{"formula": "LaNa5O4", "sg": "Pmmn, no. 59", "xc": "r2SCAN0", "magnetic moment per formula unit [μB]": 0.00}
{"formula": "CrNiO6Pr2", "sg": "P21/c, no. 14", "xc": "r2SCAN+U", "remark": "4f moments left out", "magnetic moment per formula unit [μB]": 4.0}
{"formula": "Ca2O5TiZn", "sg": "Ima2, no. 46", "xc": "r²SCAN", "magnetic moment per formula unit [μB]": 0.00}
{"formula": "Al4CaSm", "sg": "F-43m, no. 216", "xc": "r²SCAN", "remark": "4f moments left out", "magnetic moment per formula unit [μB]": 0.00}